Computed values

formula; space group; theory; result
InFrH4; I41/amd, no. 141; r2SCAN; "distance to the convex hull 0.0 meV per atom; crystal density 4.33 g/cc; spin-orbit-corrected formation energy per atom -0.130 eV atom⁻¹"
Na4EuSi2Po6; C2; r2SCAN+rVV10; "distance to the convex hull 6 meV per atom; cohesive energy of the solid 3.11 eV atom⁻¹; crystal density 6.01 g/cc; spin-orbit-corrected formation energy per atom -0.624 eV atom⁻¹"
α-rubidium oxalate; -; r2SCAN; "distance to the convex hull 31 meV per atom; cohesive energy of the solid 5.17 eV atom⁻¹; crystal density 3.21 g/cc"
Sn(SCN)2; P-1; r2SCAN+rVV10; "distance to the convex hull 360 meV per atom; cohesive energy of the solid 4.82 eV atom⁻¹; crystal density 2.86 g/cc; spin-orbit-corrected formation energy per atom 0.128 eV atom⁻¹"
NiSr8Ba2; P-1, no. 2; r2SCAN; "distance to the convex hull 15 meV per atom; cohesive energy of the solid 2.10 eV atom⁻¹; crystal density 2.93 g/cc"
Pu2MgCs2S6; C2/m, no. 12; r2SCAN+rVV10; "distance to the convex hull 30 meV per atom; cohesive energy of the solid 4.38 eV atom⁻¹; crystal density 4.89 g/cc; spin-orbit-corrected formation energy per atom -1.739 eV atom⁻¹"
C12H16Br2CuN8; C2/c; r2SCAN+rVV10; "distance to the convex hull 178 meV per atom; cohesive energy of the solid 4.61 eV atom⁻¹; crystal density 2.04 g/cc"
Ba4Ir; Cmmm; r2SCAN+rVV10; "distance to the convex hull 8 meV per atom; cohesive energy of the solid 3.47 eV atom⁻¹; crystal density 4.80 g/cc; spin-orbit-corrected formation energy per atom -0.147 eV atom⁻¹"